Calculated properties

1. AuCaP [P6₃/mmc]: DFT-HSE06 theoretical band gap with spin-orbit coupling 0.00 eV
2. AlAgSi₂As₄ [I4̄]: DFT-r2SCAN net magnetic moment 0.00 μB/atom